When V2WCr2 in R-3m is calculated with MACE-MPA-0 (machine-learned potential), the conventional cell volume (hexagonal axes, Z = 3) is 199.0 Å³.

We ran PET-MAD-S 1.6 (machine-learned potential) on La₄Cu₃Ge in Pmm2 and found that its unit cell volume (8 atoms) is 201.5 Å³.

When FeAlF₅ in Immm is calculated with HSE06, the volume of the unit cell (Z = 2) is 166.8 Å³ and the volume per atom is 11.91 Å³.

We ran PBEsol on cubic titanium hydride and found that its unit cell volume (Z = 4) is 83.79 Å³.